DFT results

| Formula | Symmetry | System | Theory | Seebeck coefficient α for a doping density of 1e+18/cm³ at 900 K [uV/K] | Seebeck coefficient α for a doping density of 1e+19/cm³ at 900 K [uV/K] | Seebeck coefficient α for a doping density of 1e+20/cm³ at 900 K [uV/K] | Seebeck coefficient α for a doping density of 1e+21/cm³ at 900 K [uV/K] |
|---|---|---|---|---|---|---|---|
| magnesium sulphide | R3m, rhombohedral | p-type carriers | r2SCAN with spin–orbit coupling | 838 | 640 | 442 | 253 |